Simulation summary

[r2SCAN+rVV10] Fe8Ge in R-3: density = 8.16 g/cm³, energy above competing phases = -3 meV/atom, cohesive energy = 4.89 eV/atom, states at Fermi level = 0.43 per eV per atom
[r2SCAN+U] Ni₂UO₂(PO₄)₂ in C2/m: mean Bader basin volume (Ni) = 9.3 Å³, mean Bader basin volume (U) = 14.5 Å³, mean Bader basin volume (P) = 2.8 Å³, mean Bader basin volume (O) = 14.8 Å³
[r2SCAN with HSE06 band edges] Dy₂ZnS₄ in Pnma, point defect v_Dy, 4c site (0.23, 0.25, 0.49), most favorable growth conditions for this defect: formation energy with Fermi level in mid gap = 2.02 eV
[DFT (r2SCAN)] SrPd3Si in Imma: states at the Fermi level = 0.40 per eV per atom
[mBJ] MgZnTe2 in I-42d, -1% biaxial strain in the (110) plane: computed smallest direct gap = 2.889 eV
[r2SCAN+rVV10] C16H12CuN8 in C2/c: magnetisation = 0.029 T
[r2SCAN+rVV10] Rb₂HfI₂Cl₄ in I4/mmm: computed band gap = 3.34 eV
[r2SCAN+rVV10] Ir(SH)S in P2₁/m: hole mass (at 9° from c) = 0.85 m_e, hole mass (along b) = 1.0 m_e, hole mass (at 9° from the normal to the bc plane) = 1.3 m_e